Calculated properties

At the r2SCAN+U level, Y2AlVO6 (P21/c, no. 14) shows a field gradient Vzz (Y) of -6.81 ×10²¹ V/m², a field gradient's asymmetry (Y) of 0.10, a field gradient Vzz (Al) of 0.56 ×10²¹ V/m², a field gradient's asymmetry (Al) of 0.70, a quadrupole coupling size (Al) of 1.97 MHz and a highest NQR line (Al) of 0.547 MHz.

According to r2SCAN+rVV10, NaBiSe2 (Fd-3m, no. 227) has a volume of 26.3 Å³ per atom.

At the HSE06 level, CsNiAsF6 (C2, no. 5) shows a theoretical least direct gap of 5.18 eV.

At the r²SCAN level, BaMg2Tl2 (I4/mmm, no. 139) shows a resistivity times mean free path along worst axis of 19.2 ×10⁻¹⁶ Ω m².

At the r2SCAN+rVV10 shifted to the HSE06 gap level, NaTl4Cl5 (C2/m) shows a refractive index at 589 nm (along b) of 2.11, a refractive index at 589 nm (at 48° from c) of 2.12 and a refractive index at 589 nm (at 17° from a) of 2.14.

According to r²SCAN, Ba8IrPdPt2 (Cmmm) has a bulk modulus of 25 GPa.

At the r2SCAN+rVV10 level, Fr5H3Br2 (C2/m, no. 12) shows an energy above hull of 34 meV/atom, a density of 5.31 g/cm³ and a formation energy with spin-orbit coupling of -0.902 eV/atom.

According to SevenNet-0 (machine-learned potential), LiCu3 (Pm-3m, no. 221) (shear strain of +3.6% between the [110] and [001] directions) has a lowest optical phonon at the zone centre (negative if imaginary) of 163.7 cm⁻¹.